DFT results

| Compound | Symmetry | Case | Theory | Remark | Result | experiment |
|---|---|---|---|---|---|---|
| Ce$_{2}$Sc$_{2}$Si$_{2}$O | #139 | - | r²SCAN | - | magnetic polarization J 0.29 T | - |
| Ni-Pd-Al compound Ni$_{15}$PdAl$_{4}$ | #123 | - | r²SCAN | - | formation energy from the elements -0.32 eV/atom | - |
| lithium barium calcium phosphide (Li$_{2}$BaCaP$_{2}$) | #164 | - | HSE | - | calculated energy gap 1.37 eV | - |
| Si2Se | Cmcm | - | r²SCAN+rVV10 | - | elastic shear modulus 27.2 GPa; modulus of elasticity 66.6 GPa; transverse contraction ratio 0.22; ρ$_{calc}$ 3.27 g/cc; bulk modulus of elasticity 33.4 GPa; universal elastic anisotropy index 2.6 | - |
| Ca2PdAuAs2 | P-6m2 | - | r²SCAN | - | interband ε$_{2}$ at 0.5 eV 0.69; interband ε$_{2}$ at 0.75 eV 15; interband ε$_{2}$ at 1 eV 13; interband ε$_{2}$ at 1.25 eV 9.0; interband ε$_{2}$ at 1.5 eV 7.1; interband ε$_{2}$ at 2 eV 11 | - |
| C$_{11}$H$_{14}$ClNO$_{3}$S | #2 | - | r²SCAN+rVV10 | - | m$_{e}$* at 29° from [110] 4.6 m₀; m$_{e}$* at 4° from [1$\bar{1}$0] 7.8 m₀; m$_{e}$* at 2° from the ab-plane normal 47 m₀ | - |
| amorphous LaAlO3 | - | As on Al's site | HSE | this method failed its lab check; a learned potential made the glass | SD of the (+2/+1) level above E$_{V}$ over sites 0.27 eV; SD of the (+1/0) level above E$_{V}$ over sites 0.24 eV; SD of the (0/-1) level above E$_{V}$ over sites 0.18 eV; SD of the (+2/0) level above E$_{V}$ over sites 0.24 eV | - |
| Ca-Sc-Pd compound CaSc$_{2}$Pd$_{2}$ | #127 | - | r²SCAN | - | absolute value of the nuclear quadrupole coupling constant of scandium 14.1 MHz; Sc NQR frequency ν$_{NQR}$ (highest line) 3.02 MHz; electric field gradient V$_{zz}$ at Pd 6.16 ×10²¹ V/m²; quadrupole asymmetry parameter for palladium 0.83; absolute value of the nuclear quadrupole coupling constant of palladium 98.3 MHz; Pd NQR frequency ν$_{NQR}$ (highest line) 26.7 MHz | - |
| zinc oxide (10$\bar{1}$0) covered by Mg$_{3}$La | - | - | r²SCAN with HSE06 band edges | this method failed its lab check | electron Schottky barrier -0.35 eV; hole Schottky barrier 2.85 eV | - |
| tetragonal BaTiO3 | P4mm | - | revPBE+D3 | - | calculated E$_{g}$^dir 2.32 eV | smallest direct gap 3.13 eV (tetragonal, single crystal, 298 K, from k^2 extrapolation, optical absorption edge) |
| Zn$_{2}$Sn$_{2}$SbAs$_{3}$ | #5 | - | the study of doping limits (r²SCAN+rVV10, against HSE06's band edges) | - | n-type doping limit (E$_{CBM}$ − E$_{F}$) -0.17 eV; p-type Fermi level limit above E$_{v}$ -0.35 eV | - |
| AlAs/In0.5Al0.5P on AlP0.625Sb0.375(001) | - | - | HSE06 + SOC | - | hole barrier from AlAs into In$_{0.5}$Al$_{0.5}$P 0.212 eV; calculated band gap E$_{g}$ of AlAs 1.901 eV; calculated band gap E$_{g}$ of In$_{0.5}$Al$_{0.5}$P 2.098 eV | - |
| CeIr$_{2}$B$_{2}$C | #139 | - | r²SCAN | - | elastic shear modulus 79.4 GPa; modulus of elasticity 214 GPa; transverse contraction ratio 0.35; ρ$_{calc}$ 12.2 g/cc; bulk modulus of elasticity 238 GPa; universal elastic anisotropy index 1.1 | - |
| CaAlO(BO$_{3}$) | #37 | Li-on-Ca substitution | r²SCAN with HSE06 band edges | further charges may be stable | transition level ε(0/-1) measured from the VBM 2.20 eV; transition level ε(0/-1) measured down from the CBM 4.38 eV | - |
| potassium sodium chromium oxide (KNa$_{2}$CrO$_{4}$) | #121 | (100) facet, 5.7 Å slab | HISS | - | calculated energy gap 3.64 eV | - |
| Hf3Zr3MnTe2 | P-62m | - | r²SCAN + SOC | - | magnetic anisotropy constant K -1.35 MJ/m³; magnetocrystalline anisotropy energy -1.6 meV per magnetic atom; μ₀M_spin 0.15 T | - |
| ZnSe/ZnS0.25Se0.5625Te0.1875 on GaAs(001) | - | - | HSE06 + SOC | - | electron barrier from ZnSe into ZnS$_{0.25}$Se$_{0.5625}$Te$_{0.1875}$ 0.019 eV; hole barrier from ZnSe into ZnS$_{0.25}$Se$_{0.5625}$Te$_{0.1875}$ -0.253 eV; calculated band gap E$_{g}$ of ZnSe 2.318 eV; calculated band gap E$_{g}$ of ZnS$_{0.25}$Se$_{0.5625}$Te$_{0.1875}$ 2.084 eV | - |
| Al$_{6}$Ge$_{5}$(10$\bar{1}$1)/silver cobalt oxide (0001) heterojunction | - | - | r²SCAN+rVV10 with HSE06 band edges | - | hole barrier from Al$_{6}$Ge$_{5}$ into AgCoO$_{2}$ 1.90 eV; electron barrier from AgCoO$_{2}$ into Al$_{6}$Ge$_{5}$ -0.0845 eV | - |
| palladium gallium phosphide (Pd$_{5}$GaP) | #123 | - | r²SCAN + SOC | The undoped crystal's own electrons and holes change the coefficient by 10 μV/K or more up to 10²⁰ per cm³ at 300 K, up to 10²¹ at 600 K and up to 10²¹ at 900 K, and the second set's often at heavier doping and lower temperature too. Those values, of which some even have their sign reversed, hang on the overlap, and on giving electrons and holes the same relaxation time. r2SCAN can close a real gap | Seebeck coefficient α at 300 K without doping -2 uV/K; Seebeck coefficient α at 600 K without doping -4 uV/K; Seebeck coefficient α at 900 K without doping -5 uV/K | - |
| palladium tin silicide (Pd$_{8}$SnSi$_{2}$) | #12 | - | r²SCAN | - | electric field gradient V$_{zz}$ at Sn -12.0 ×10²¹ V/m²; quadrupole asymmetry parameter for tin 0.56; electric field gradient V$_{zz}$ at Si -1.01 ×10²¹ V/m²; quadrupole asymmetry parameter for silicon 0.17 | - |
| C$_{2}$H$_{5}$N$_{9}$O | #14 | - | r²SCAN+rVV10 | - | m$_{h}$ at 21° to [001] 4.2 m₀; m$_{h}$* along b 8.7 m₀; hole mass 14° off [101] 14 m₀ | - |
| Fm-3m ZrO2(110) on C2/c SnNb2O6(100) | - | - | r²SCAN+rVV10 | - | work of separation per unit area 1.07 J m-2; minimum interfacial distance 2.05 Å; interface dipole (ID) -0.47 eV | - |
| bridgmanite (MgSiO3) | Pnma | Cl on O's site, site 4c at 0.47 0.25 0.6, in the growth that favours it most | r²SCAN with HSE06 band edges | - | formation energy (E$_{F}$ = E$_{g}$/2) 4.06 eV | - |
| Zr₀.₄₇Al₀.₃₁Hf₀.₁₁Y₀.₁₁O₁.₇₉ glass | - | - | r²SCAN+rVV10 | a learned potential made the glass | harmonic phonon specific heat at 100 K 0.171 kJ/(kg K); harmonic phonon specific heat at 150 K 0.274 kJ/(kg K); harmonic phonon specific heat at 200 K 0.356 kJ/(kg K); harmonic phonon specific heat at 250 K 0.419 kJ/(kg K); harmonic phonon specific heat at 300 K 0.466 kJ/(kg K); harmonic phonon specific heat at 400 K 0.526 kJ/(kg K) | - |